V3Co2SiO (Fd-3m)
functional: r2SCAN, harmonic, at constant volume
harmonic heat capacity at 298 K by r2SCAN: 146.3 J/(mol K)

NaInTe2 (I4/mcm)
functional: r2SCAN+rVV10, harmonic, at constant volume
harmonic heat capacity at 298 K by r2SCAN: 97.6 J/(mol K)